Calculations on Fe3Mn2Sb4 (P42/m, tetragonal) with DFT-r2SCAN yield a formation energy from the elements of 0.02 eV/atom.